Simulation summary

At the r²SCAN level, VNb5Sn2 (P-4m2, #115) (+1.6% biaxial strain in the (100) plane) (remark: doubtful: the cells may differ in a second way, such as a distortion that only some of them made, so their differences needn't come from the stated change) shows an average distance from each atom to its closest neighbor of 2.659 Å, a smallest first-neighbour distance of tin of 2.915 Å, a longest Sn–neighbour distance in the first coordination sphere of 2.990 Å and an ε_⊥ (normal to the (100) plane) of -1.516 %.
According to HSE06, a (11-20)-oriented surface of Lu2O2Se (lutetium oxyselenide) (P-3m1, #164) (3.7 Å film) has an average distance from each atom to its closest neighbor of 2.224 Å, a slab thickness between the outermost nuclei of 2.319 Å and a shortest nearest-neighbor distance of 2.065 Å.
At the r²SCAN level, the (110) surface of RbKBrI (P4/mmm) (13.8 Å film) shows an average distance from each atom to its closest neighbor of 3.463 Å, a slab thickness between the outermost nuclei of 10.72 Å and a shortest nearest-neighbor distance of 3.407 Å.
According to r²SCAN, RuCo5Cu2 (Immm, #71) (+3% shear strain between [001] and [100]) has an average distance from each atom to its closest neighbor of 2.518 Å, a smallest first-neighbour distance of ruthenium of 2.518 Å and a longest Ru–neighbour distance in the first coordination sphere of 2.571 Å.